{"compound": "NiPd2Zn3 intermetallic", "space_group": "P4/mmm", "method": "r2SCAN", "number of 3d electrons per nickel atom in filled states": 9.1, "band center ε_3d − EF of occupied Ni states [eV]": -1.84, "number of 4d electrons per palladium atom in filled states": 9.6, "band center ε_4d − EF of occupied Pd states [eV]": -3.35, "number of 3d electrons per zinc atom in filled states": 10, "band center ε_3d − EF of occupied Zn states [eV]": -7.49}
{"compound": "La2GeS", "space_group": "R-3m", "method": "r2SCAN+rVV10", "number of 5d electrons per lanthanum atom in filled states": 2.0, "number of 4f electrons per lanthanum atom in filled states": 0.1, "band center ε_4f − EF of occupied La states [eV]": -1.48, "number of 4s electrons per germanium atom in filled states": 1.4, "band center ε_4s − EF of occupied Ge states [eV]": -7.14, "number of 4p electrons per germanium atom in filled states": 3.1}
{"compound": "palladium platinum antimonide Pd2Pt4Sb", "space_group": "P1", "method": "r2SCAN", "number of 5p electrons per antimony atom in filled states": 3.0, "band center ε_5p − EF of occupied Sb states [eV]": -5.53}
{"compound": "MnCr2Te6", "space_group": "C2/m", "method": "r2SCAN+rVV10", "number of 3d electrons per manganese atom in filled states": 5.5, "band center ε_3d − EF of occupied Mn states [eV]": -3.26, "number of 3d electrons per chromium atom in filled states": 4.9, "band center ε_3d − EF of occupied Cr states [eV]": -1.90, "number of 5s electrons per tellurium atom in filled states": 1.9, "band center ε_5s − EF of occupied Te states [eV]": -11.02}
{"compound": "rubidium thorium plutonium selenide Rb4ThPu3Se8", "space_group": "R-3m", "method": "r2SCAN+rVV10", "number of 5f electrons per plutonium atom in filled states": 5.5, "band center ε_5f − EF of occupied Pu states [eV]": -0.99, "number of 4p electrons per selenium atom in filled states": 4.7, "band center ε_4p − EF of occupied Se states [eV]": -3.50}
{"compound": "Ba3Pt2Ga9", "space_group": "Immm", "method": "r2SCAN", "number of 4p electrons per gallium atom in filled states": 2.3, "band center ε_4p − EF of occupied Ga states [eV]": -3.29}
{"compound": "Au5Sn intermetallic", "space_group": "Cmmm", "method": "r2SCAN", "number of 5d electrons per gold atom in filled states": 9.7, "band center ε_5d − EF of occupied Au states [eV]": -4.54, "number of 5s electrons per tin atom in filled states": 1.7, "band center ε_5s − EF of occupied Sn states [eV]": -7.40, "number of 5p electrons per tin atom in filled states": 2.8, "band center ε_5p − EF of occupied Sn states [eV]": -4.34}
{"compound": "C20H36N4O10", "space_group": "P-1", "method": "r2SCAN+rVV10", "number of 2p electrons per nitrogen atom in filled states": 3.7, "occupied N 2p band center relative to the valence band maximum [eV]": -5.85}